Simulation summary

Calculations on CaLa2RhS6 (R-3) with GGA-PBEsol yield a conventional cell volume (hexagonal axes, 30 atoms) of 656.6 Å³ and a volume per atom of 21.89 Å³.

Calculations on rhombohedral Bi2ZnTe (R3m, #160) with rev-vdW-DF2 yield a conventional cell volume (hexagonal axes) of 408.9 Å³, a number of atoms in the cell of 12 and a volume per atom of 34.07 Å³.

Calculations on rhombohedral ordered Hf0.5Zr0.5Se2 (R-3m, #166) with MACE-MPA-0 (machine-learned potential) yield a conventional cell volume (hexagonal axes, 18 atoms) of 395.9 Å³.

Calculations on Ca2YW2O8(AsO4) (I41/a) with r²SCAN yield a conventional cell volume (72 atoms) of 898.6 Å³ and a volume per atom of 12.48 Å³.

With SCAN+rVV10, we obtain for orthorhombic palladium diantimonide (Pnnm, #58) a conventional cell volume of 139.8 Å³, a number of atoms in the cell of 6 and a volume per atom of 23.30 Å³.

Calculations on tetragonal Zn15AgPd4 (P4/mmm, #123) with r²SCAN yield a conventional cell volume of 280.8 Å³ and a number of formula units Z of 1.

Calculations on tetragonal ordered Y3CdAl0.5In1.5 (I4mm, #107) with HSE yield a conventional cell volume (24 atoms) of 621.7 Å³.

Calculations on orthorhombic NiPt2Ge (Fmmm, #69) with SG4 yield a conventional cell volume of 436.2 Å³, a number of formula units Z of 8 and a volume per atom of 13.63 Å³.

With r²SCAN, we obtain for Mg2CoH7 (Fm-3m) a conventional cell volume of 262.0 Å³ and a number of formula units Z of 4.

With GFN1-xTB (tight binding), we obtain for GaN (P63/mmc) a conventional cell volume (4 atoms) of 45.19 Å³.

With SevenNet-0 (machine-learned potential), we obtain for tetragonal Na2SbO3F (I4mm, #107) a conventional cell volume of 190.2 Å³, a number of atoms in the cell of 14 and a volume per atom of 13.59 Å³.

With SevenNet-l3i5+D3(BJ) (machine-learned potential), we obtain for tetragonal hafnium silicate (I41/amd, #141) a conventional cell volume (24 atoms) of 259.8 Å³ and a volume per atom of 10.83 Å³.

With HISS, we obtain for tetragonal AlPdMg5 (P4/mmm, #123) a conventional cell volume (7 atoms) of 144.1 Å³ and a volume per atom of 20.58 Å³.

Calculations on hexagonal Ga2Th (P6/mmm, #191) with r²SCAN yield a conventional cell volume of 66.57 Å³, a number of atoms in the cell of 3 and a volume per atom of 22.19 Å³.

Calculations on Sr2SnTiO6 (P4/mmm) with revTPSS yield a conventional cell volume of 129.5 Å³, a number of atoms in the cell of 10 and a volume per atom of 12.95 Å³.

Calculations on cubic OsScSr2O6 (Fm-3m, #225) with r²SCAN yield a conventional cell volume of 513.6 Å³ and a number of formula units Z of 4.

With PET-OMat-S (machine-learned potential), we obtain for orthorhombic NiPtTi (Imm2, #44) a conventional cell volume of 83.90 Å³ and a number of atoms in the cell of 6.

With r2SCAN+rVV10, we obtain for trigonal Ag4CuCo3 (P3m1, #156) a conventional cell volume (8 atoms) of 112.9 Å³ and a volume per atom of 14.12 Å³.

With PET-OMat-S (machine-learned potential), we obtain for tetragonal AlRu6Si (P4/mmm, #123) a conventional cell volume (8 atoms) of 110.4 Å³ and a volume per atom of 13.80 Å³.

With PET-MAD-S 1.6 (machine-learned potential), we obtain for orthorhombic TlSbF8 (Amm2, #38) a conventional cell volume (20 atoms) of 275.4 Å³ and a volume per atom of 13.77 Å³.

Calculations on monoclinic dithallium tritelluride (Cc, #9) with revTPSS yield a conventional cell volume of 686.0 Å³ and a number of atoms in the cell of 20.

With rVV10, we obtain for monoclinic MoTiS2SeTe (Pm, #6) a conventional cell volume (Z = 1) of 130.4 Å³ and a volume per atom of 21.73 Å³.

Calculations on orthorhombic Cu3Pd4Pt (Pmmm, #47) with r²SCAN yield a conventional cell volume of 110.3 Å³ and a number of atoms in the cell of 8.

With r²SCAN, we obtain for tetragonal NiLi2H4 (I4/mmm, #139) a conventional cell volume (Z = 2) of 117.5 Å³.

With r²SCAN, we obtain for trigonal FeAs2O6 (P-31m, #162) a conventional cell volume of 90.81 Å³ and a number of atoms in the cell of 9.

Calculations on K2Ag2SnSe4 (P2/c) with r²SCAN yield a conventional cell volume (18 atoms) of 509.9 Å³.

With GGA-PBEsol, we obtain for rhombohedral AgMgCl3 (R-3, #148) a conventional cell volume (hexagonal axes) of 645.1 Å³, a number of formula units Z of 6 and a volume per atom of 21.50 Å³.

Calculations on triclinic MoTi3Y2O12 (P-1, #2) with r²SCAN yield a conventional cell volume (Z = 2) of 411.5 Å³ and a volume per atom of 11.43 Å³.

Calculations on Lu2HfSnS6 (Pmc21) with r2SCAN+rVV10 yield a conventional cell volume (Z = 2) of 456.2 Å³.

Calculations on rhombohedral CrZr3Se6 (R-3, #148) with N12 yield a conventional cell volume (hexagonal axes, Z = 3) of 614.9 Å³.

Calculations on tetragonal Ga4Pd3Sr (P4/mmm, #123) with r²SCAN yield a conventional cell volume of 153.3 Å³ and a number of atoms in the cell of 8.

With r2SCAN+rVV10, we obtain for rhombohedral Pt2CoFe (R-3m, #166) a conventional cell volume (hexagonal axes) of 162.2 Å³ and a number of formula units Z of 3.